Simulation summary

Rh4GeSb3 (Pm, No. 6) by DFT (r2SCAN) => worst-axis resistivity scaling figure of merit ρ0 × λ 31.4 ×10⁻¹⁶ Ω m²
NiInZrTe3 (P21/m, No. 11) by r2SCAN+rVV10 => worst-axis resistivity scaling figure of merit ρ0 × λ 104 ×10⁻¹⁶ Ω m²
Y3CoGa3Sn2 (P-62m) by DFT (r2SCAN) => worst-axis resistivity scaling figure of merit ρ0 × λ 29.7 ×10⁻¹⁶ Ω m², degree of spin polarization of the current 42 %
Sc2Pd4GaSi (Amm2, No. 38) by DFT (r2SCAN) => worst-axis resistivity scaling figure of merit ρ0 × λ 39.1 ×10⁻¹⁶ Ω m²